Sr4GeTe5 (space group #79) / r2SCAN and r2SCAN+rVV10 / maximum Pockels coefficient r_max: 12.1 pm/V / maximum n³r: 204 pm/V / max. EO figure of merit n³r/ε_r (ε_r parallel to the field): 9.39 pm/V
Na2ZnSi2O6 (space group Fdd2) / r2SCAN meta-GGA / maximum Pockels coefficient r_max: 1.01 pm/V / maximum n³r: 3.98 pm/V / max. EO figure of merit n³r/ε_r (ε_r parallel to the field): 0.57 pm/V